Calculated properties

Formula & Space group & Theory & Result \\
\hline
LaPdGaZn & R3m & PET-OMAD-S (machine-learned potential) & unit cell volume (hexagonal axes) 245.4 Å³; number of formula units Z 3 \\
PaNpO$_{4}$ & R-3m & r2SCAN & unit-cell volume (hexagonal axes, 18 atoms) 246.6 Å³ \\
V$_{5}$Cr$_{4}$Au & P4/mmm & r2SCAN & unit cell volume 134.3 Å³; number of formula units Z 1; volume per atom 13.43 Å³ \\
Sc$_{3}$AlN$_{4}$ & Pmmn & HSE06 & unit cell volume (16 atoms) 170.4 Å³; volume per atom 10.65 Å³ \\
RuRhNi$_{3}$ & Cm & r2SCAN & cell volume 117.8 Å³; number of atoms in the cell 10; volume per atom 11.78 Å³ \\
AlB$_{4}$P$_{5}$ & Fmm2 & PBE+D3(BJ) & conventional cell volume (40 atoms) 684.5 Å³; volume per atom 17.11 Å³ \\
Cs$_{3}$MnFeS$_{4}$ & P1 & PBE & unit cell volume 310.9 Å³; number of atoms in the cell 9; volume per atom 34.54 Å³ \\
TaPd & P4/mmm & AM05 & unit cell volume (2 atoms) 31.31 Å³ \\
Ca2Ta2O7 & C2/m & SevenNet-0 (machine-learned potential) & cell volume (22 atoms) 364.1 Å³ \\
AlSiO3 & P-31m & HSE06 & conventional cell volume (Z = 2) 107.3 Å³ \\
InGeO$_{3}$ & P-31m & rVV10 & conventional cell volume (10 atoms) 152.8 Å³ \\
AgTaCl$_{7}$ & P-1 & r2SCAN+rVV10 & unit cell volume 488.0 Å³; number of atoms in the cell 18 \\
AlBAs$_{2}$ & P-4m2 & r2SCAN0 & unit-cell volume (8 atoms) 141.6 Å³ \\
Mn10FeCoNi8 & I4/m & r2SCAN & volume of the conventional unit cell (Z = 2) 491.8 Å³; volume per atom 12.30 Å³ \\
CaPbSn$_{2}$Te$_{2}$S$_{2}$ & Imma & MACE-MPA-0 (machine-learned potential) & unit-cell volume 962.9 Å³; number of atoms in the cell 32 \\
Al$_{2}$Ni & I4/mcm & OFR2 & cell volume 162.0 Å³; number of formula units Z 4 \\